compound, symmetry, system, functional, remark, highest power factor over relaxation time (300 K) [×10¹⁰ W/(m K² s)], highest power factor over relaxation time (600 K) [×10¹⁰ W/(m K² s)], highest power factor over relaxation time (900 K) [×10¹⁰ W/(m K² s)]
orthorhombic DyAsS, #62, conduction electrons, r²SCAN + SOC, "The undoped crystal's own electrons and holes change the coefficient by 10 μV/K or more up to 10¹⁹ per cm³ at 300 K, up to 10²⁰ at 600 K and up to 10²⁰ at 900 K, and the second set's often at heavier doping and lower temperature too. Those values hang on the gap, and on giving electrons and holes the same relaxation time. r2SCAN usually makes a gap too narrow. In the DFT code and without spin-orbit coupling, HSE06 gives these bands a gap of 0.03 eV", 45, 75, 100